Calculated properties

| Formula | Space group | System | Functional | Result |
|---|---|---|---|---|
| cubic InAs | F$\bar{4}$3m, No. 216 | Na replacing In | r²SCAN+rVV10, against HSE06's band edges | acceptor ionization energy ΔE$_{A}$ from the valence band edge 0.11 eV; deepest defect energy level (above the VBM or below the CBM, whichever is closer) 0.11 eV |
| YF3 | P-3c1 | Ba on Y's site | r²SCAN, against HSE06's band edges | acceptor ionization energy ΔE$_{A}$ from the valence band edge 2.09 eV; deepest defect energy level (above the VBM or below the CBM, whichever is closer) 2.09 eV |
| potassium scandium sulfide (KScS$_{2}$) | R$\bar{3}$m, No. 166 | P replacing S | r²SCAN, against HSE06's band edges | acceptor ionization energy ΔE$_{A}$ from the valence band edge 1.07 eV; deepest defect energy level (above the VBM or below the CBM, whichever is closer) 1.07 eV; acceptor-related emission peak energy 1.24 eV; classical barrier for nonradiative carrier capture 0.76 eV |
| Ba3ScBi3 | Cmce | Be on Sc's site | r²SCAN+rVV10, against HSE06's band edges | acceptor ionization energy ΔE$_{A}$ from the valence band edge 0.32 eV; deepest defect energy level (above the VBM or below the CBM, whichever is closer) 0.32 eV; defect PL peak position 0.68 eV; classical barrier for nonradiative carrier capture 0.48 eV |
| copper molybdenum oxide (Cu$_{2}$MoO$_{4}$) | Fddd, No. 70 | F interstitial | r²SCAN, against HSE06's band edges | acceptor ionization energy ΔE$_{A}$ from the valence band edge 0.53 eV; deepest defect energy level (above the VBM or below the CBM, whichever is closer) 0.53 eV |
| beta-Ga$_{2}$Se$_{3}$ | Cc, No. 9 | Be replacing Ga | r²SCAN, against HSE06's band edges | acceptor ionization energy ΔE$_{A}$ from the valence band edge 0.56 eV; deepest defect energy level (above the VBM or below the CBM, whichever is closer) 0.56 eV; defect PL peak position 1.29 eV; classical barrier for nonradiative carrier capture 1.62 eV |
| beta-Si$_{3}$N$_{4}$ | - | Al replacing Si | r²SCAN, against HSE06's band edges | acceptor ionization energy ΔE$_{A}$ from the valence band edge 0.86 eV; deepest defect energy level (above the VBM or below the CBM, whichever is closer) 0.86 eV |
| 2H-SiC | - | B replacing C | r²SCAN+rVV10, against HSE06's band edges | acceptor ionization energy ΔE$_{A}$ from the valence band edge 0.82 eV; deepest defect energy level (above the VBM or below the CBM, whichever is closer) 0.82 eV; acceptor-related emission peak energy 2.10 eV; classical barrier for nonradiative carrier capture 4.68 eV |
| hafnium zirconium chloride (HfZr$_{2}$Cl$_{6}$) | Cm, No. 8 | H interstitial | r²SCAN+rVV10, against HSE06's band edges | acceptor ionization energy ΔE$_{A}$ from the valence band edge 1.30 eV; formation energy of H_i⁺ at the VBM 0.33 eV |
| magnesium cadmium telluride (MgCd$_{3}$Te$_{4}$) | P$\bar{4}$3m, No. 215 | P replacing Te | r²SCAN+rVV10, against HSE06's band edges | acceptor ionization energy ΔE$_{A}$ from the valence band edge 0.25 eV; deepest defect energy level (above the VBM or below the CBM, whichever is closer) 0.25 eV; defect PL peak position 1.47 eV; classical barrier for nonradiative carrier capture 1.96 eV |